[DFT (r2SCAN)] zirconium palladium silicide (ZrPdSi2) (R-3m, #166): minimum optical phonon frequency ω_min at the Γ point (imaginary modes negative) = 143.6 cm-1, ρ_ph(300 K) in the ab plane = 25.77 μΩ cm, 300 K lattice-scattering resistivity along c = 19.07 μΩ cm, electron-phonon interaction constant lambda = 0.289, conduction-electron mean free path at 300 K = 12.23 nm
[SevenNet-0+D3(BJ) (machine-learned potential)] rhodium aluminum chloride (RhAlCl6) (C2, #5): minimum optical phonon frequency ω_min at the Γ point (imaginary modes negative) = 98.47 cm-1
[DFT-PBEsol] Y2RhGa3 intermetallic (Cm, #8): minimum optical phonon frequency ω_min at the Γ point (imaginary modes negative) = 86.85 cm-1, electron-phonon interaction constant lambda = 0.555, conduction-electron mean free path at 300 K = 3.849 nm
[DFT-PBEsol] CsMg4SbP2 (P4/mmm, #123): minimum optical phonon frequency ω_min at the Γ point (imaginary modes negative) = 29.84 cm-1
[DFT (r2SCAN)] barium yttrium oxide (Ba3Y4O9) (R-3, #148): minimum optical phonon frequency ω_min at the Γ point (imaginary modes negative) = -133.8 cm-1, ⟨ε_∞⟩ = 3.910, orientationally averaged refractive index in the long-wavelength limit = 1.977, birefringence n_∥ − n_⊥ relative to the optic axis = 0.029
[PET-OMAD-S (machine-learned potential)] Cu6MgAl intermetallic (P-6m2, #187): minimum optical phonon frequency ω_min at the Γ point (imaginary modes negative) = 103.6 cm-1
[hybrid DFT (HSE06)] CdIn2SiN4 (I-42m, #121), P = 15 GPa: minimum optical phonon frequency ω_min at the Γ point (imaginary modes negative) = 124.6 cm-1
[DFT (r2SCAN)] Zr4AgGa intermetallic (I422, #97), uniaxial strain ∥ [100]: -0.8%: minimum optical phonon frequency ω_min at the Γ point (imaginary modes negative) = 99.57 cm-1
[DFT-PBEsol] ReRh2 intermetallic (Immm, #71): minimum optical phonon frequency ω_min at the Γ point (imaginary modes negative) = 140.4 cm-1, electron-phonon interaction constant lambda = 0.530, conduction-electron mean free path at 300 K = 6.102 nm
[r²SCAN+rVV10] Sn3Se4TeS (Cm): minimum optical phonon frequency ω_min at the Γ point (imaginary modes negative) = 57.15 cm-1
[vdW-DF2] LaCu2Al intermetallic (R-3m, #166): minimum optical phonon frequency ω_min at the Γ point (imaginary modes negative) = 104.5 cm-1
[EAM (force field)] Ta2W3Ti2 (R-3m): minimum optical phonon frequency ω_min at the Γ point (imaginary modes negative) = 112.2 cm-1
[DFT (r2SCAN)] MgSc2SeSTe2 (P1, #1), fixed MgIn2SeSTe2 cell: minimum optical phonon frequency ω_min at the Γ point (imaginary modes negative) = 49.07 cm-1, ⟨ε_∞⟩ = 5.512, orientationally averaged refractive index in the long-wavelength limit = 2.348
[DFT (r2SCAN)] CaO2 (Immm), at 5 GPa: minimum optical phonon frequency ω_min at the Γ point (imaginary modes negative) = 254.4 cm-1
[DFT-PBEsol] Li3H3N2 (Pm, #6): minimum optical phonon frequency ω_min at the Γ point (imaginary modes negative) = -187.1 cm-1, ⟨ε_∞⟩ = 3.429, orientationally averaged refractive index in the long-wavelength limit = 1.852
[PET-OMat-S (machine-learned potential)] iron chromium sulfide (FeCr2S4) (C2/m, #12): minimum optical phonon frequency ω_min at the Γ point (imaginary modes negative) = 115.5 cm-1
[DFT (r2SCAN)] Cu2SiS3 (Cmc21, #36): minimum optical phonon frequency ω_min at the Γ point (imaginary modes negative) = 68.89 cm-1, ⟨ε_∞⟩ = 7.817, orientationally averaged refractive index in the long-wavelength limit = 2.796
[hybrid DFT (HSE06)] B2PAs (P-4m2, #115): minimum optical phonon frequency ω_min at the Γ point (imaginary modes negative) = 262.9 cm-1
[DFT (r2SCAN)] lanthanum yttrium oxide (La3YO) (Pm-3m, #221), P = 1 GPa: minimum optical phonon frequency ω_min at the Γ point (imaginary modes negative) = 87.12 cm-1
[DFT (r2SCAN)] ordered Cd0.2Zn0.8Se (I-4m2, #119), fixed MgZn4Se5 cell: minimum optical phonon frequency ω_min at the Γ point (imaginary modes negative) = 40.11 cm-1
[hybrid DFT (HSE06)] FeGe2 (I4/mcm), -2.4% uniaxial strain along [001] (remark: doubtful): minimum optical phonon frequency ω_min at the Γ point (imaginary modes negative) = 131.8 cm-1
[HISS] Heusler ScPd2In (Fm-3m, #225): minimum optical phonon frequency ω_min at the Γ point (imaginary modes negative) = 92.22 cm-1
[SevenNet-l3i5 (machine-learned potential)] rock-salt InN, uniaxial strain ∥ [110]: +3%: minimum optical phonon frequency ω_min at the Γ point (imaginary modes negative) = 203.9 cm-1
[DFT (r2SCAN)] ScCo2Sn intermetallic (Fm-3m, #225), biaxial ε_∥ = +1.5%, (001) plane: minimum optical phonon frequency ω_min at the Γ point (imaginary modes negative) = 172.9 cm-1
[MACE-MPA-0 (machine-learned potential)] Ru2RhNiAl4 intermetallic (Pmm2, #25): minimum optical phonon frequency ω_min at the Γ point (imaginary modes negative) = 116.3 cm-1
[DFT-PBEsol] magnesium gold antimonide (MgAuSb) (F-43m, #216), biaxial ε_∥ = +2%, (001) plane: minimum optical phonon frequency ω_min at the Γ point (imaginary modes negative) = 117.0 cm-1
[DFT-PBEsol] Ga5PN3Sb (R3m): minimum optical phonon frequency ω_min at the Γ point (imaginary modes negative) = 29.20 cm-1
[hybrid DFT (HSE06)] calcium lead tin telluride (CaPb2SnTe4) (P4/mmm, #123): minimum optical phonon frequency ω_min at the Γ point (imaginary modes negative) = -40.48 cm-1
[DFT (r2SCAN)] scandium gallium aluminum nitride (ScGa2AlN4) (Cmmm, #65): minimum optical phonon frequency ω_min at the Γ point (imaginary modes negative) = 122.0 cm-1
[optB88-vdW] Cs3TaSe2Po2 (Fmm2, #42): minimum optical phonon frequency ω_min at the Γ point (imaginary modes negative) = 24.72 cm-1
[DFT-PBEsol] gold indium telluride (AuInTe2) (I-42d, #122): minimum optical phonon frequency ω_min at the Γ point (imaginary modes negative) = 21.89 cm-1
[DFT-PBEsol] Lu2CrO6 (I-42m), +4.5% shear strain between [110] and [001]: minimum optical phonon frequency ω_min at the Γ point (imaginary modes negative) = 71.25 cm-1, ⟨ε_∞⟩ = 4.694, orientationally averaged refractive index in the long-wavelength limit = 2.167